Compound & Symmetry & Functional & Remark & Total spin moment [μB per formula unit] \\
\hline
NbWMoO₉ & No. 156 & DFT (PBEsol) & - & 0.08 \\
TiTaO₄ & No. 65 & DFT (PBE) & - & 0.7 \\
Ca₂Mo₃O₈ & No. 186 & hybrid DFT (HSE06) & - & 0.00 \\
Ti₃Ru₂Ir₃Si₂O₂₀ & No. 65 & r2SCAN+U & the magnetic order is undecided & 2.31 \\